Calculated properties

According to HSE06, nickel chromate (space group No. 12) has a calculated minimum direct band gap of 3.27 eV.

At the HSE06 level, Na2Ca3Si6O16 (space group No. 2) shows a calculated minimum direct band gap of 6.28 eV and a bandgap calculated with spin–orbit coupling (SOC) of 6.09 eV.

According to HSE06, LiRhI4 (space group C2/m) has a calculated minimum direct band gap of 1.82 eV, a bandgap calculated with spin–orbit coupling (SOC) of 1.24 eV and a calculated lowest direct bandgap including spin-orbit interaction of 1.67 eV.

At the r2SCAN+U level, Rb2TlNpBr6 (space group P21/c) shows a calculated minimum direct band gap of 2.81 eV and a bandgap calculated with spin–orbit coupling (SOC) of 2.52 eV.

According to HSE06, BaSrYWO6 (space group No. 2) has a calculated minimum direct band gap of 1.24 eV.

At the HSE06 level, Tm10S19 (space group No. 86) (remark: 4f levels left out) shows a calculated minimum direct band gap of 1.25 eV.

At the HSE06 level, Mg3As2Te2Se4 (space group No. 166) shows a calculated minimum direct band gap of 1.55 eV.

According to HSE06, Rb3La2SmTe6 (space group No. 12) (remark: 4f levels left out) has a calculated minimum direct band gap of 2.56 eV.